DFT results

hexagonal CGa$_3$Mo$_2$Ta$_3$ (P6$_3$/mcm) | PBE | volume of the unit cell 267.3 Å³ | number of atoms in the cell 18